Within r²SCANh, BaO$_4$Ru in I4$_1$/amd is found to have a R at 589 nm of 13.91 %, a refractive index at 589 nm of 2.189, a k at 589 nm of 0.001, a refractive index at 193 nm of 1.935 and a k at 193 nm of 1.106.

CrHf$_6$Sn$_2$ in P-62m (+3.6% isotropic strain within the (10-10) plane) was studied in MS1, where its R at 589 nm equals 51.04 %, its refractive index at 589 nm equals 3.520, its k at 589 nm equals 2.886, its refractive index at 193 nm equals 1.706 and its k at 193 nm equals 2.325.